* zinc hydroxide fluoride in No. 62: r2SCAN meta-GGA self-trapped hole (STH) binding energy 0.53 eV, hole polaron level depth (ε_pol − E_VBM) 1.69 eV
* Br7 H2 Mg3 Rb3 in No. 63: r2SCAN+rVV10 self-trapped hole (STH) binding energy 1.29 eV, hole polaron level depth (ε_pol − E_VBM) 3.95 eV
* Ag2 Ca1 S4 Si1 in No. 23: r2SCAN meta-GGA (remark: no self-trapped carrier was found) self-trapped hole (STH) binding energy 0.00 eV